Computed values

Within r2SCAN+rVV10, a film of TiTe$_{2}$ (0001) on ZrSi$_{2}$ (010) is found to have a W$_{sep}$ of 1.40 J/m2, a closest atomic contact across the interface of 2.86 Å and a work function difference (film minus the substrate) of 0.886 eV. a film of FePd (101) on Ta$_{2}$O$_{5}$ (100) was studied in r2SCAN+rVV10 (remark: this method failed a lab check: work of separation), where its W$_{sep}$ equals 1.30 J/m2.